Simulation summary

Within r2SCAN with HSE06's shift, B–Si–O glass (23.9 at.% B, 13.4 at.% Si and 62.7 at.% O) (remark: a learned potential made the glass) is found to have a computed Tauc gap of 8.086 eV and a refractive index at 633 nm of 1.471.

Rb$_2$AgAlSb$_2$ (Ibam) was studied in r2SCAN+rVV10, where its field gradient Vzz (Al) equals -0.67 ×10²¹ V/m², its field gradient's asymmetry (Al) equals 0.45, its quadrupole coupling size (Al) equals 2.37 MHz, its highest NQR line (Al) equals 0.685 MHz, its field gradient Vzz (Sb) equals -3.69 ×10²¹ V/m² and its field gradient's asymmetry (Sb) equals 0.96.

a P6$_3$/mmc TaS$_2$(0001)/Pm-3n Nb$_3$Sn(100) stack was studied in r2SCAN+rVV10, where its work of separation equals 2.31 J/m², its shortest distance across equals 2.32 Å and its contact potential equals 2.41 eV.

Within r²SCAN, double perovskite Ba$_2$CaTeO$_6$ is found to have a density of 6.03 g/cm³, an energy above competing phases of -94 meV/atom and a cohesive energy of 5.18 eV/atom. In the lab, it shows a density of 6.04 g/cm³ (perovskite-type, X-ray density).

Within r2SCAN + spin-orbit coupling, VAu$_2$Zn (P4/mmm) is found to have a magnetic anisotropy constant of -1.75 MJ/m³ and a magnetic anisotropy energy of -0.70 meV per magnetic atom.

Within r²SCAN, UFeH$_6$ (C2/m) is found to have an electron mass (along [10−1]) of 2.0 m_e, an electron mass (along b) of 9.8 m_e and an electron mass (at 2° from [101]) of 11 m_e.

Within r2SCAN+rVV10, CaICl$_2$ (P-1) is found to have an electrons per atom (filled shells, I 5p) of 5.0, a band centre from the valence band top (filled shells, I 5p) of -1.84 eV, an electrons per atom (filled shells, Cl 3p) of 5.8 and a band centre from the valence band top (filled shells, Cl 3p) of -3.25 eV.

Within PBEsol+DMFT, V$_6$C$_3$B (R3) is found to have a largest lasting moment of a d shell in the paramagnet of 0.131 μB, a largest instantaneous moment of a d shell of 1.795 μB and a mass enhancement of the quasiparticles of 1.253.